Calculations on Ti$_2$Ge [I4/mcm] with r²SCAN+rVV10 yield a unit cell volume (12 atoms) of 192.2 Å³. Calculations on BaSi4O9 [P-6c2] with r²SCAN+rVV10 yield a unit cell volume of 341.6 Å³, a number of atoms in the cell of 28 and a volume per atom of 12.20 Å³. Calculations on TiB$_{12}$ [Fm-3m] with r2SCAN yield a unit cell volume of 395.2 Å³ and a number of atoms in the cell of 52. Calculations on Y$_2$TeSe$_2$ [Immm] with r²SCAN+rVV10 yield a unit cell volume of 316.5 Å³ and a number of atoms in the cell of 10. With r2SCAN, we obtain for Ca$_2$Gd$_2$O$_5$ [C2/m] a unit cell volume of 1538 Å³, a number of atoms in the cell of 108 and a volume per atom of 14.24 Å³. Calculations on Zr$_6$PdZn [I4/mmm] with r2SCAN yield a unit cell volume (16 atoms) of 334.4 Å³. Calculations on K2Hf2BrCl5 [Amm2] with MACE-MPA-0 (machine-learned potential) yield a unit cell volume of 574.2 Å³ and a number of formula units Z of 2. With HSE12, we obtain for BaPt$_2$In$_2$ [I4/mmm] a unit cell volume (Z = 2) of 243.3 Å³.